Computed values

r2SCAN+rVV10 predicts that SrRuB [P4/nmm] has a Sr 4d projected DOS at the Fermi level (states/eV per Sr atom) of 0.61, a Ru 4d projected DOS at the Fermi level (states/eV per Ru atom) of 0.69 and a B 2p projected DOS at the Fermi level (states/eV per B atom) of 0.19.